DFT results

* Cr2NaS4 (space group P2/m): DFT (PBE) unit cell volume 140.7 Å³, number of formula units Z 1
* AlPaTiO6 (space group P-31c): DFT (r2SCAN) conventional cell volume (18 atoms) 204.1 Å³
* InAu6O8 (space group Fm-3m): vdW-DF3-opt1 volume of the unit cell (Z = 4) 991.5 Å³, volume per atom 16.53 Å³
* hexagonal TbH3O3: DFT (PBEsol) cell volume V (14 atoms) 120.0 Å³
* beta′-AgMg: DFT (PBE) volume of the conventional unit cell (2 atoms) 37.68 Å³, volume per atom 18.84 Å³
* Sr2Cu3O5 (space group Cmmm): MACE-MPA-0 (machine-learned potential) unit-cell volume 271.8 Å³, number of atoms in the cell 20, volume per atom 13.59 Å³
* Ag2Mg (space group C2/c): optB88-vdW cell volume 221.0 Å³, number of atoms in the cell 12, volume per atom 18.42 Å³
* NbGa (space group P21/m): HISS volume of the unit cell 64.84 Å³, number of atoms in the cell 4
* GaRuMg (space group Pmmm): SevenNet-l3i5 (machine-learned potential) cell volume (3 atoms) 58.81 Å³
* SnAg2Sc (space group Fm-3m): DFT (r2SCAN) volume of the conventional unit cell (16 atoms) 310.7 Å³, volume per atom 19.42 Å³
* BaPbSO6 (space group P312): hybrid DFT (HSE06) volume of the conventional unit cell 130.4 Å³, number of atoms in the cell 9, volume per atom 14.49 Å³
* super-tetragonal bismuth ferrite: r²SCAN+rVV10 conventional cell volume 64.72 Å³, number of formula units Z 1
* Pt2NpGe2 (space group I4/mmm): BEEF-vdW (remark: not the ground state) unit cell volume 193.1 Å³, number of atoms in the cell 10
* CdMgS2 (space group Cm): DFT (PBEsol) unit cell volume 756.5 Å³, number of formula units Z 8
* ZnMgO2 (space group P-4m2): PBE+D4 unit cell volume 48.89 Å³, number of formula units Z 1
* Sn2Li2KCsS4 (space group Cm): PET-OMAD-S (machine-learned potential) volume of the conventional unit cell (20 atoms) 537.6 Å³
* W7Ge3 (space group P-3m1): DFT (r2SCAN) conventional cell volume 1486 Å³, number of formula units Z 8, volume per atom 18.57 Å³
* BiSbSe4 (space group P-1): HSE06+D3 unit cell volume 348.3 Å³, number of formula units Z 2
* V2LuO6 (space group P-1): r²SCAN+U unit-cell volume 210.4 Å³, number of atoms in the cell 18
* Co5Pd3N2 (space group I4/mmm): DFT (PBE) unit cell volume (Z = 2) 230.5 Å³
* Bi8Ca8NaK7Cl48 (space group P-3): HSEsol unit-cell volume 2272 Å³, number of atoms in the cell 72
* Pd2Nb (space group Immm): DFT (r2SCAN) cell volume V 93.47 Å³, number of atoms in the cell 6
* Nb2W2TiC5 (space group P3m1): DFT (PBEsol) unit cell volume (10 atoms) 107.2 Å³, volume per atom 10.72 Å³
* Cu4S5 (space group I-42m): r²SCAN+rVV10 volume of the unit cell 276.5 Å³, number of formula units Z 2, volume per atom 15.36 Å³